AgAlxSc1−xO2 (x = 0.733) (No. 166), disordered solid solution by r2SCAN meta-GGA -> mean nearest neighbour distances (Al–O) 1.93 Å, mean nearest neighbour distances (Sc–O) 2.09 Å
RhIn1−xGax (x = 0.767) (No. 221), disordered solid solution by r2SCAN meta-GGA -> mean nearest neighbour distances (Rh–In) 2.71 Å, mean nearest neighbour distances (Rh–Ga) 2.63 Å
CdxZn1−xGeP2 (x = 0.875) (No. 122), disordered solid solution by r2SCAN meta-GGA -> mean nearest neighbour distances (Cd–P) 2.56 Å, mean nearest neighbour distances (Zn–P) 2.41 Å
Cu2Zn0.5Mn0.5SiS4 (No. 31), disordered solid solution by r2SCAN meta-GGA -> mean nearest neighbour distances (Zn–S) 2.36 Å, mean nearest neighbour distances (Mn–S) 2.41 Å
Y2Mo0.5Mn1.5O7 (Fd-3m), random alloy by r2SCAN+U -> mean nearest neighbour distances (Mo–O) 1.96 Å, mean nearest neighbour distances (Mn–O) 1.95 Å
CdTe1−xSex (x = 0.257) (No. 216), disordered solid solution by r2SCAN+rVV10 -> mean nearest neighbour distances (Cd–Te) 2.82 Å, mean nearest neighbour distances (Cd–Se) 2.67 Å
BixSc1−xFeO3 (x = 0.5) (No. 161), disordered solid solution by r2SCAN+U -> mean nearest neighbour distances (Bi–O) 2.35 Å, mean nearest neighbour distances (Sc–O) 2.16 Å
As2Te0.722Se2.278 (No. 12), disordered solid solution by r2SCAN+rVV10 -> mean nearest neighbour distances (As–Te) 2.79 Å, mean nearest neighbour distances (As–Se) 2.63 Å
Cu2Zn0.75Mn0.25SiS4 (No. 31), disordered solid solution by r2SCAN meta-GGA -> mean nearest neighbour distances (Zn–S) 2.35 Å, mean nearest neighbour distances (Mn–S) 2.41 Å
(GaxAl1−x)2O3 (x = 0.625) (No. 12), disordered solid solution by r2SCAN meta-GGA -> mean nearest neighbour distances (Ga–O) 1.93 Å, mean nearest neighbour distances (Al–O) 1.87 Å
Ti1−xZrx (x = 0.5) (No. 194), disordered solid solution by r2SCAN meta-GGA -> mean nearest neighbour distances (Ti–Ti) 3.02 Å, mean nearest neighbour distances (Ti–Zr) 3.07 Å, mean nearest neighbour distances (Zr–Zr) 3.13 Å
Al3.778B0.222C3 (R-3m), random alloy by r2SCAN meta-GGA -> mean nearest neighbour distances (Al–C) 2.06 Å, mean nearest neighbour distances (B–C) 2.06 Å
Nb3Te0.5Au0.5 (No. 223), disordered solid solution by r2SCAN meta-GGA -> mean nearest neighbour distances (Nb–Te) 2.94 Å, mean nearest neighbour distances (Nb–Au) 2.93 Å
Cu2ZnSi0.25Ge0.75S4 (No. 31), disordered solid solution by r2SCAN meta-GGA -> mean nearest neighbour distances (Si–S) 2.15 Å, mean nearest neighbour distances (Ge–S) 2.25 Å
Mg0.25Zn0.75WO4 (P2/c), random alloy by r2SCAN meta-GGA -> mean nearest neighbour distances (Mg–O) 2.09 Å, mean nearest neighbour distances (Zn–O) 2.10 Å
(GdxY1−x)2WO6 (x = 0.25) (No. 19), disordered solid solution by r2SCAN meta-GGA -> mean nearest neighbour distances (Gd–O) 2.36 Å, mean nearest neighbour distances (Y–O) 2.34 Å
(VxFe1−x)2O3 (x = 0.625) (No. 167), disordered solid solution by r2SCAN+U -> mean nearest neighbour distances (V–O) 2.02 Å, mean nearest neighbour distances (Fe–O) 2.05 Å
Cu2Cd0.9Zn0.1GeTe4 (No. 121), disordered solid solution by r2SCAN+rVV10 -> mean nearest neighbour distances (Cd–Te) 2.82 Å, mean nearest neighbour distances (Zn–Te) 2.67 Å
Sr2V0.25Cr0.75O4 (No. 139), disordered solid solution by r2SCAN+U -> mean nearest neighbour distances (V–O) 1.88 Å, mean nearest neighbour distances (Cr–O) 1.94 Å
WxSn1−xS2 (x = 0.744) (No. 160), disordered solid solution by r2SCAN+rVV10 (remark: The semilocal gap was 0.10 eV narrower at other k-points than at the end members' valleys, so the gap is too wide by about that) -> mean nearest neighbour distances (W–S) 2.42 Å, mean nearest neighbour distances (Sn–S) 2.59 Å